formula	space group	system	functional	remark	result
Rb4ThMo4O16	C2/c	interstitial H	HSE06	-	transition level above valence band (+1/0) 4.14 eV; transition level below conduction band (+1/0) 1.01 eV
2H beta-copper(I) thiocyanate	-	N-on-S antisite	r²SCAN with HSE06 band edges	-	transition level above valence band (0/-1) 0.96 eV; transition level below conduction band (0/-1) 2.24 eV
hafnium oxide	Pca2_1, No. 29	substitutional C on the O site, site 4a at 0.23 0.96 0.75	r²SCAN with HSE06 band edges	-	transition level above valence band (-1/-2) 3.07 eV; transition level below conduction band (-1/-2) 3.01 eV
zincblende aluminum arsenide	-	H interstitial neighboring a missing Al atom	HSE06	v_Al–H_i can rearrange into a lower defect	transition level above valence band (+1/0) 0.16 eV; transition level below conduction band (+1/0) 1.93 eV; transition level above valence band (0/-1) 0.67 eV; transition level below conduction band (0/-1) 1.42 eV; transition level above valence band (-1/-2) 1.03 eV; transition level below conduction band (-1/-2) 1.06 eV